Computed values

Task: estimate the r2SCAN+rVV10 result for NH4(HF)3F [R3c].
Answer: nitrogen electric field gradient (V_zz) 0.049 ×10²¹ V/m², η of the EFG at N 0.00, N NQCC (absolute value) 0.024 MHz and highest nuclear quadrupole resonance frequency of nitrogen 0.018 MHz

Task: estimate the r2SCAN result for Sr2Ca3P4 [P2_1/c].
Answer: P–P nearest-neighbor distance 2.30 Å, NN Ca–P separation 2.82 Å and NN Sr–P separation 2.99 Å